When Y2Co3Ni (C2/c) is calculated with r2SCAN, the volume is 15.4 Å³/atom.